Within r2SCAN, MgMnAs [P4/nmm] is found to have a unit cell volume (6 atoms) of 103.8 Å³.

Cd6SnO8 [Fm-3m] was studied in r2SCAN, where its unit cell volume (Z = 4) equals 831.5 Å³.

Within rigid-ion Morse (force field), γ-Mg2GeO4 is found to have a cell volume V of 580.6 Å³, a number of atoms in the cell of 56 and a volume per atom of 10.37 Å³.

CsSi3As3 [Pbam] was studied in r2SCAN, where its cell volume (Z = 4) equals 784.8 Å³ and its volume per atom equals 28.03 Å³.

Within r2SCAN, LiIrSn4 [I4/mcm] is found to have a unit cell volume of 499.7 Å³ and a number of atoms in the cell of 24.

chalcopyrite GaAlAs2 [I-42d] was studied in r2SCAN, where its unit-cell volume equals 364.6 Å³ and its number of formula units Z equals 4.

Ag2In2Zr2Te5Se [Pm] was studied in PBEsol, where its unit cell volume (12 atoms) equals 328.3 Å³ and its volume per atom equals 27.36 Å³.

Within PBEsol, Y3RuSn3Ge2 [P-62m] is found to have a unit cell volume (9 atoms) of 196.0 Å³.

Within optPBE-vdW, Ti5TaAl2C4 [P-3m1] is found to have a volume of the unit cell (12 atoms) of 156.4 Å³.

In3GaN4 [P3m1] was studied in BLYP, where its unit cell volume equals 125.1 Å³ and its number of atoms in the cell equals 8.

Ti6ON5 [C2/m] was studied in r2SCAN, where its volume of the unit cell equals 229.2 Å³ and its number of atoms in the cell equals 24.

Co2Ni2GeSi3 [Pm] was studied in PW91, where its unit cell volume equals 99.85 Å³ and its number of formula units Z equals 1.

Within TM, Hf2PdAu [Fm-3m] is found to have a unit cell volume (Z = 4) of 294.1 Å³ and a volume per atom of 18.38 Å³.

Within r2SCAN+D3(BJ), Lu2H2ClI3 [P3m1] is found to have a unit cell volume of 189.1 Å³, a number of formula units Z of 1 and a volume per atom of 23.64 Å³.

CdFe2Sb2P6O24 [R-3] was studied in PET-OMat-S (machine-learned potential), where its volume of the conventional unit cell (hexagonal axes) equals 1382 Å³ and its number of formula units Z equals 3.

LaRuGe [P4/nmm] was studied in r2SCAN, where its volume of the conventional unit cell (Z = 2) equals 133.4 Å³.